{"formula": "BaPtF6 (barium hexafluoridoplatinate(IV))", "sg": "R-3m", "xc": "HSE06", "magnetic moment per formula unit [μB]": 0.00}
{"formula": "NbCrTe5", "sg": "P21/m", "xc": "r2SCAN+rVV10", "magnetic moment per formula unit [μB]": 0.00}
{"formula": "Sc2Cu3LaO6", "sg": "P-62m", "xc": "r2SCAN", "magnetic moment [μB/formula unit]": 0.00}
{"formula": "Y2CoNi4Sn3", "sg": "P-4m2", "xc": "PBEsol", "remark": "doubtful; another spin order may be lower", "total spin moment [μB per formula unit]": 2.05}
{"formula": "L12 triiron aluminide", "xc": "r2SCAN", "net magnetic moment per formula unit [μB]": 7.21}
{"formula": "AlWTi2", "sg": "Fm-3m", "xc": "r2SCAN", "net magnetic moment [μB/formula unit]": 0.00}
{"formula": "Nb6MnAl", "sg": "Pm-3", "xc": "r2SCAN", "magnetic moment [μB/formula unit]": 0.41}
{"formula": "V2MoIn", "sg": "P4/mmm", "xc": "r2SCAN", "net moment per formula unit [μB]": 0.00}
{"formula": "NiK2C2", "sg": "P-3m1", "xc": "r2SCAN+rVV10", "magnetic moment per formula unit [μB]": 0.00}
{"formula": "Cu4PtFeMn2", "sg": "Pmm2", "xc": "PBE", "remark": "another spin order may be lower", "total magnetic moment per formula unit [μB]": 10.30}
{"formula": "SrCu5", "sg": "Cmcm", "xc": "r2SCAN", "total spin moment per formula unit [μB]": 0.00}
{"formula": "double perovskite Ba2NiMoO6", "sg": "Fm-3m", "xc": "AM05", "remark": "other calculations of this phase find no net moment", "total spin moment [μB/formula unit]": 1.98}
{"formula": "Ga6Np", "sg": "P4/mmm", "xc": "PBEsol", "net moment [μB/formula unit]": 0.00}
{"formula": "SnGeSe2", "sg": "Pmc21", "xc": "r2SCAN+rVV10", "magnetic moment [μB per formula unit]": 0.00}
{"formula": "Nb5C4N", "sg": "P-3m1", "xc": "r2SCAN", "magnetic moment [μB per formula unit]": 0.00}
{"formula": "Ni2In-type NiFeGe", "xc": "revPBE", "remark": "other calculations of this phase find no net moment", "total spin moment [μB/formula unit]": 2.53}